monoclinic Sn$_{2}$ZrS$_{2}$Se$_{4}$ [C2/m, #12], 2D form, 1L by HSE06+D3 → avg. NN distance r$_{NN}$ 2.631 Å, thickness t measured between outermost atomic centres 3.218 Å, unit-cell edge length a 3.744 Å, unit-cell edge length b 19.57 Å
monoclinic Si$_{2}$SbTe$_{2}$Se [Pm, #6], at the lattice parameters of Ge$_{2}$SbTe$_{2}$Se by r2SCAN+rVV10 → avg. NN distance r$_{NN}$ 2.624 Å, average distance from the Si site to its first coordination shell 2.715 Å